MoP in P-6m2, at 300 K | r2SCAN (remark: metallic, and in good metals electrons carry most of the heat; the lattice part leaves out scattering by electrons, so may be too high) | carrier thermal conductivity at room temperature according to the Wiedemann–Franz law: 66 W/(m·K) | lattice contribution to the thermal conductivity parallel to a: 39 W/(m·K) | LTC along the b-axis: 39 W/(m·K) | lattice thermal conductivity κ_l in the c direction: 67 W/(m·K)
Hf₆CO in P3̄1c, trigonal | r2SCAN (remark: metallic, and in good metals electrons carry most of the heat) | carrier thermal conductivity at room temperature according to the Wiedemann–Franz law: 12 W/(m·K) | Pugh's ductility index (B/G): 1.80 | longitudinal sound velocity: 4.52 km s⁻¹ | speed of sound (transverse waves): 2.55 km s⁻¹ | average acoustic velocity: 2.84 km s⁻¹ | Θ_D: 325 K | minimum lattice thermal conductivity: 0.79 W/(m·K)
Hf4C3N in R-3m | r2SCAN (remark: metallic, and in good metals electrons carry most of the heat) | carrier thermal conductivity at room temperature according to the Wiedemann–Franz law: 55 W/(m·K) | Pugh's ductility index (B/G): 1.26 | longitudinal sound velocity: 6.35 km s⁻¹ | speed of sound (transverse waves): 3.95 km s⁻¹ | average acoustic velocity: 4.35 km s⁻¹ | Θ_D: 561 K | minimum lattice thermal conductivity: 1.5 W/(m·K)
CuPdScY in F4̄3m, cubic | r2SCAN (remark: metallic, and in good metals electrons carry most of the heat) | electronic thermal conductivity at room temperature from the Wiedemann–Franz law (PBEsol): 28 W/(m·K) | Pugh's ductility index (B/G): 3.45 | longitudinal sound velocity: 4.49 km s⁻¹ | speed of sound (transverse waves): 2.05 km s⁻¹ | average acoustic velocity: 2.31 km s⁻¹ | Θ_D: 256 K | minimum lattice thermal conductivity: 0.66 W/(m·K)
GaTa₄GeC₂ in P6̄m2, hexagonal | r2SCAN (remark: metallic, and in good metals electrons carry most of the heat) | carrier thermal conductivity at room temperature according to the Wiedemann–Franz law: 32 W/(m·K) | Pugh's ductility index (B/G): 2.09 | longitudinal sound velocity: 5.19 km s⁻¹ | speed of sound (transverse waves): 2.81 km s⁻¹ | average acoustic velocity: 3.13 km s⁻¹ | Θ_D: 386 K | minimum lattice thermal conductivity: 1.0 W/(m·K)
Mn5Si3-type Y₅Si₃, 300 K | r2SCAN (remark: metallic, and in good metals electrons carry most of the heat; the lattice part leaves out scattering by electrons, so may be too high) | carrier thermal conductivity at room temperature according to the Wiedemann–Franz law: 5.5 W/(m·K) | lattice contribution to the thermal conductivity parallel to a: 4.3 W/(m·K) | LTC along the b-axis: 4.3 W/(m·K) | lattice thermal conductivity κ_l in the c direction: 3.3 W/(m·K)
L12 Ag₃Mg | r2SCAN (remark: metallic, and in good metals electrons carry most of the heat) | carrier thermal conductivity at room temperature according to the Wiedemann–Franz law: 240 W/(m·K) | Pugh's ductility index (B/G): 3.60 | longitudinal sound velocity: 3.82 km s⁻¹ | speed of sound (transverse waves): 1.72 km s⁻¹ | average acoustic velocity: 1.94 km s⁻¹ | Θ_D: 222 K | minimum lattice thermal conductivity: 0.60 W/(m·K)
AuNb₂C in R3̄m, rhombohedral | r2SCAN (remark: metallic, and in good metals electrons carry most of the heat) | carrier thermal conductivity at room temperature according to the Wiedemann–Franz law: 25 W/(m·K) | Pugh's ductility index (B/G): 2.26 | longitudinal sound velocity: 5.40 km s⁻¹ | speed of sound (transverse waves): 2.85 km s⁻¹ | average acoustic velocity: 3.19 km s⁻¹ | Θ_D: 384 K | minimum lattice thermal conductivity: 1.0 W/(m·K)
Mg₂La in P6₃/mmc, hexagonal | r2SCAN (remark: metallic, and in good metals electrons carry most of the heat) | carrier thermal conductivity at room temperature according to the Wiedemann–Franz law: 4.8 W/(m·K) | Pugh's ductility index (B/G): 2.11 | longitudinal sound velocity: 4.03 km s⁻¹ | speed of sound (transverse waves): 2.17 km s⁻¹ | average acoustic velocity: 2.43 km s⁻¹ | Θ_D: 237 K | minimum lattice thermal conductivity: 0.50 W/(m·K)
Pt₃NiSi₄ in P2₁/m, monoclinic | r2SCAN (remark: metallic, and in good metals electrons carry most of the heat) | carrier thermal conductivity at room temperature according to the Wiedemann–Franz law: 32 W/(m·K) | Pugh's ductility index (B/G): 2.26 | longitudinal sound velocity: 5.24 km s⁻¹ | speed of sound (transverse waves): 2.76 km s⁻¹ | average acoustic velocity: 3.09 km s⁻¹ | Θ_D: 379 K | minimum lattice thermal conductivity: 1.0 W/(m·K)
Sc4As2PS in P2/m | r2SCAN (remark: metallic, and in good metals electrons carry most of the heat) | carrier thermal conductivity at room temperature according to the Wiedemann–Franz law: 47 W/(m·K) | Pugh's ductility index (B/G): 1.43 | longitudinal sound velocity: 6.70 km s⁻¹ | speed of sound (transverse waves): 4.03 km s⁻¹ | average acoustic velocity: 4.46 km s⁻¹ | Θ_D: 494 K | minimum lattice thermal conductivity: 1.1 W/(m·K)
orthorhombic MoB, 300 K | r2SCAN (remark: metallic, and in good metals electrons carry most of the heat; the lattice part leaves out scattering by electrons, so may be too high) | carrier thermal conductivity at room temperature according to the Wiedemann–Franz law: 58 W/(m·K) | intragranular κ_lat along the a axis (grain size 100 nm): 24 W/(m·K) | b-axis lattice thermal conductivity of a single 100 nm grain: 20 W/(m·K) | intragrain lattice thermal conductivity along c for a grain size of 100 nm: 22 W/(m·K)
TlPt₅Si in P4/mmm, tetragonal | r2SCAN (remark: metallic, and in good metals electrons carry most of the heat) | carrier thermal conductivity at room temperature according to the Wiedemann–Franz law: 41 W/(m·K) | Pugh's ductility index (B/G): 3.43 | longitudinal sound velocity: 4.04 km s⁻¹ | speed of sound (transverse waves): 1.85 km s⁻¹ | average acoustic velocity: 2.09 km s⁻¹ | Θ_D: 245 K | minimum lattice thermal conductivity: 0.67 W/(m·K)
Mg2Zr3Pd3 in P63/mcm | r2SCAN (remark: metallic, and in good metals electrons carry most of the heat) | carrier thermal conductivity at room temperature according to the Wiedemann–Franz law: 6.0 W/(m·K) | Pugh's ductility index (B/G): 5.04 | longitudinal sound velocity: 4.51 km s⁻¹ | speed of sound (transverse waves): 1.79 km s⁻¹ | average acoustic velocity: 2.02 km s⁻¹ | Θ_D: 226 K | minimum lattice thermal conductivity: 0.64 W/(m·K)
Zr2CS MAX phase in P63/mmc | r2SCAN (remark: metallic, and in good metals electrons carry most of the heat) | carrier thermal conductivity at room temperature according to the Wiedemann–Franz law: 46 W/(m·K) | Pugh's ductility index (B/G): 1.46 | longitudinal sound velocity: 7.39 km s⁻¹ | speed of sound (transverse waves): 4.42 km s⁻¹ | average acoustic velocity: 4.89 km s⁻¹ | Θ_D: 584 K | minimum lattice thermal conductivity: 1.5 W/(m·K)
Sc4As3Se in Pm-3m | r2SCAN (remark: metallic, and in good metals electrons carry most of the heat) | carrier thermal conductivity at room temperature according to the Wiedemann–Franz law: 40 W/(m·K) | Pugh's ductility index (B/G): 1.45 | longitudinal sound velocity: 6.01 km s⁻¹ | speed of sound (transverse waves): 3.60 km s⁻¹ | average acoustic velocity: 3.99 km s⁻¹ | Θ_D: 434 K | minimum lattice thermal conductivity: 0.98 W/(m·K)
Ti₃SiO in Cmcm, orthorhombic | r2SCAN (remark: metallic, and in good metals electrons carry most of the heat) | carrier thermal conductivity at room temperature according to the Wiedemann–Franz law: 24 W/(m·K) | Pugh's ductility index (B/G): 1.81 | longitudinal sound velocity: 8.12 km s⁻¹ | speed of sound (transverse waves): 4.58 km s⁻¹ | average acoustic velocity: 5.10 km s⁻¹ | Θ_D: 646 K | minimum lattice thermal conductivity: 1.7 W/(m·K)
La₂CaTe₃ in P3̄m1, trigonal | r2SCAN+rVV10 (remark: metallic, and in good metals electrons carry most of the heat) | electronic thermal conductivity at room temperature from the Wiedemann–Franz law (r2SCAN): 12 W/(m·K) | Pugh's ductility index (B/G): 2.00 | longitudinal sound velocity: 3.85 km s⁻¹ | speed of sound (transverse waves): 2.11 km s⁻¹ | average acoustic velocity: 2.35 km s⁻¹ | Θ_D: 218 K | minimum lattice thermal conductivity: 0.43 W/(m·K)
GaRhLi₂ in F4̄3m, cubic | r2SCAN (remark: metallic, and in good metals electrons carry most of the heat) | carrier thermal conductivity at room temperature according to the Wiedemann–Franz law: 88 W/(m·K) | Pugh's ductility index (B/G): 2.38 | longitudinal sound velocity: 4.88 km s⁻¹ | speed of sound (transverse waves): 2.53 km s⁻¹ | average acoustic velocity: 2.84 km s⁻¹ | Θ_D: 358 K | minimum lattice thermal conductivity: 1.0 W/(m·K)
L21 GaMnRu₂ | r2SCAN (remark: metallic, and in good metals electrons carry most of the heat) | electronic thermal conductivity at room temperature from the Wiedemann–Franz law (PBEsol): 23 W/(m·K) | Pugh's ductility index (B/G): 1.71 | longitudinal sound velocity: 6.25 km s⁻¹ | speed of sound (transverse waves): 3.58 km s⁻¹ | average acoustic velocity: 3.98 km s⁻¹ | Θ_D: 501 K | minimum lattice thermal conductivity: 1.3 W/(m·K)
RuMoV₆ in Amm2, orthorhombic | r2SCAN (remark: metallic, and in good metals electrons carry most of the heat) | carrier thermal conductivity at room temperature according to the Wiedemann–Franz law: 35 W/(m·K) | Pugh's ductility index (B/G): 4.11 | longitudinal sound velocity: 6.19 km s⁻¹ | speed of sound (transverse waves): 2.65 km s⁻¹ | average acoustic velocity: 3.00 km s⁻¹ | Θ_D: 375 K | minimum lattice thermal conductivity: 1.1 W/(m·K)
PtNi₂Ti in Cmcm, orthorhombic | r2SCAN (remark: metallic, and in good metals electrons carry most of the heat) | carrier thermal conductivity at room temperature according to the Wiedemann–Franz law: 29 W/(m·K) | Pugh's ductility index (B/G): 2.41 | longitudinal sound velocity: 5.47 km s⁻¹ | speed of sound (transverse waves): 2.82 km s⁻¹ | average acoustic velocity: 3.16 km s⁻¹ | Θ_D: 404 K | minimum lattice thermal conductivity: 1.1 W/(m·K)
Ni₂ThH₂ in P6/mmm, hexagonal | r2SCAN (remark: metallic, and in good metals electrons carry most of the heat) | carrier thermal conductivity at room temperature according to the Wiedemann–Franz law: 41 W/(m·K) | Pugh's ductility index (B/G): 5.04 | longitudinal sound velocity: 4.15 km s⁻¹ | speed of sound (transverse waves): 1.65 km s⁻¹ | average acoustic velocity: 1.86 km s⁻¹ | Θ_D: 247 K | minimum lattice thermal conductivity: 0.82 W/(m·K)
Ni4AuAl3 in P4/mmm | r2SCAN (remark: metallic, and in good metals electrons carry most of the heat) | carrier thermal conductivity at room temperature according to the Wiedemann–Franz law: 93 W/(m·K) | Pugh's ductility index (B/G): 2.86 | longitudinal sound velocity: 5.52 km s⁻¹ | speed of sound (transverse waves): 2.70 km s⁻¹ | average acoustic velocity: 3.03 km s⁻¹ | Θ_D: 391 K | minimum lattice thermal conductivity: 1.1 W/(m·K)